Computed values

r2SCAN+rVV10 run on C16H17NO3S (P-1) finished: formation energy = -0.2 eV/atom
r2SCAN run on yttrium cobalt boride YCoB4 (I4/mmm) finished: formation energy = -0.6 eV/atom
r2SCAN run on GaAlO3 (R32) finished: formation energy = -2.7 eV/atom
r2SCAN run on Gd3Si2O6Cl5 (C2/m) finished: formation energy = -3.1 eV/atom
r2SCAN run on copper gold selenide CuAuSe3 (Pnma) finished: formation energy = -0.1 eV/atom
r2SCAN+rVV10 run on Mn1 Sb4 Se7 (C2/m) finished: formation energy = -0.4 eV/atom
r2SCAN run on AuTc(PO4)2 (P-1) finished: formation energy = -1.8 eV/atom
r2SCAN run on Ca2Pt6Si (C2/m) finished: formation energy = -0.9 eV/atom
r2SCAN-L run on hafnium aluminum carbide Hf3AlC (Cmcm) (remark: doubtful: it includes the strain energy of another functional's geometry) finished: formation energy = -0.7 eV/atom
r2SCAN run on calcium ruthenium oxide Ca3RuO6 (P21/c) finished: formation energy = -2.4 eV/atom
r2SCAN run on Ir-Rh compound IrRh4 (I4/m) finished: formation energy = 0.0 eV/atom
PBEsol run on As1 Bi2 Ga3 (P4/mmm) finished: formation energy = 0.1 eV/atom
GAM run on Co-Pt-Ni compound Co4PtNi4 (I4/mmm) (remark: doubtful: it includes the strain energy of another functional's geometry) finished: formation energy = 0.0 eV/atom
PET-OMAD-S+D3(BJ) (machine-learned potential) run on Ba1 Ca1 Se1 Te1 (Cm) finished: formation energy = -1.9 eV/atom
r2SCAN run on cesium calcium plutonium oxide Cs4CaPu3O12 (Im-3m) finished: formation energy = -2.6 eV/atom
r2SCAN run on Mn-Pd-Bi compound Mn3Pd12Bi (P4/mmm) finished: formation energy = -0.3 eV/atom